CdIrNiPb (F-43m) / SevenNet-0 (machine-learned potential) / cell volume: 279.1 Å³ / number of atoms in the cell: 16
SrCe2S4 (I-42d) / r2SCAN / unit cell volume: 669.8 Å³ / number of formula units Z: 4 / volume per atom: 23.92 Å³
face-centered cubic aluminum / PBEsol / conventional cell volume: 64.32 Å³ / number of atoms in the cell: 4
strontium zinc oxide (P4/mmm) / PBEsol / conventional cell volume: 54.98 Å³ / number of atoms in the cell: 4
SrWO4 (Ia-3d) / r²SCAN+U / volume of the unit cell (Z = 24): 2452 Å³
Au2Pd2SnSb (R3m) / rev-vdW-DF2 / volume of the unit cell (hexagonal axes): 379.0 Å³ / number of atoms in the cell: 18
Cd2SSe (R-3m) / PBE / unit cell volume (hexagonal axes): 264.6 Å³ / number of formula units Z: 3 / volume per atom: 22.05 Å³
NbV3Sn2C2 (P3m1) / r2SCAN / cell volume (Z = 1): 112.7 Å³
Ga4B3Sb7 (R3) / HSE06 / unit cell volume (hexagonal axes): 990.4 Å³ / number of formula units Z: 3
NiAu2Zn3 (P4/mmm) / HSE06 / cell volume: 87.37 Å³ / number of atoms in the cell: 6
PtSn4 (Ccce) / SevenNet-l3i5 (machine-learned potential) / cell volume: 495.0 Å³ / number of atoms in the cell: 20
SiSn (I-4m2) / r2SCAN / unit cell volume: 86.28 Å³ / number of atoms in the cell: 4